DFT results

According to derived from G₀W₀@r2SCAN, GaTeCl (Pnnm, no. 58) has a calculated least direct gap by G0W0, before the exciton of 3.43 eV.
At the G₀W₀@r2SCAN level, Sr2ZnGe2O7 (P-421m) shows a calculated least direct gap by G0W0, before the exciton of 6.04 eV.